Calculated properties

With DFT (PBEsol), we obtain for SiC (Imm2) a frequency of the lowest Γ-point optical mode (negative values denote imaginary frequencies) of 303.0 1/cm.

Calculations on Ru8Ga (I4/mmm) with r2SCAN meta-GGA yield a frequency of the lowest Γ-point optical mode (negative values denote imaginary frequencies) of 127.2 1/cm.

Calculations on Cs2TlCl3 (Immm) (-1.5% biaxial strain in the (001) plane) with DFT (PBEsol) yield a frequency of the lowest Γ-point optical mode (negative values denote imaginary frequencies) of -39.97 1/cm.

Calculations on SSe2Sn2Te (No. 156) with rev-vdW-DF2 yield a frequency of the lowest Γ-point optical mode (negative values denote imaginary frequencies) of 26.94 1/cm.

Calculations on AgBa2O4Y (No. 123) with vdW-DF3-opt1 yield a frequency of the lowest Γ-point optical mode (negative values denote imaginary frequencies) of 11.28 1/cm.

Calculations on Bi2SSb2SeTe4 (No. 8) (uniaxial strain ∥ [001]: +2%) with rVV10 yield a frequency of the lowest Γ-point optical mode (negative values denote imaginary frequencies) of 34.71 1/cm.

Calculations on B2Co2MnNi (No. 42) ([001]–[100] shear strain: +1.5%) with MACE-MPA-0 (machine-learned potential) yield a frequency of the lowest Γ-point optical mode (negative values denote imaginary frequencies) of 138.2 1/cm.

With HSE06 hybrid DFT, we obtain for ZrGaZn2 (I4/mmm) a frequency of the lowest Γ-point optical mode (negative values denote imaginary frequencies) of 52.91 1/cm.

Calculations on Li2Tl2STe3 (C2) with MACE-MPA-0 (machine-learned potential) yield a frequency of the lowest Γ-point optical mode (negative values denote imaginary frequencies) of 34.54 1/cm.

Calculations on BrCl3I8 (No. 1) (under biaxial strain of -2.25% in the (100) plane) with HSE06+D3(BJ) yield a frequency of the lowest Γ-point optical mode (negative values denote imaginary frequencies) of 15.12 1/cm.

With PET-OMAD-S (machine-learned potential), we obtain for Ga2SbSe4 (No. 87) (keeping the Ga2SbS4 lattice) a frequency of the lowest Γ-point optical mode (negative values denote imaginary frequencies) of -69.01 1/cm.

With r2SCAN+D3(BJ), we obtain for TeS2 (R-3m) (+3.6% uniaxial strain along [11-20]) a frequency of the lowest Γ-point optical mode (negative values denote imaginary frequencies) of -33.90 1/cm.

Calculations on BaAlGaSe4 (Ama2) with DFT (PBEsol) yield a frequency of the lowest Γ-point optical mode (negative values denote imaginary frequencies) of 32.24 1/cm, a mean clamped-ion dielectric constant of 5.889 and an orientationally averaged refractive index in the long-wavelength limit of 2.427.

Calculations on Ca2InNPd (No. 123) with PET-OMat-S (machine-learned potential) yield a frequency of the lowest Γ-point optical mode (negative values denote imaginary frequencies) of -59.83 1/cm.

With DFT (PBEsol), we obtain for AgCuScY (No. 216) a frequency of the lowest Γ-point optical mode (negative values denote imaginary frequencies) of 67.76 1/cm, an EPC constant λ of 0.514 and an electron mean free path at room temperature of 4.136 nm.

Calculations on Co2NbSi2 (No. 139) (under biaxial strain of +0.8% in the (100) plane) with DFT (PBEsol) yield a frequency of the lowest Γ-point optical mode (negative values denote imaginary frequencies) of 148.5 1/cm.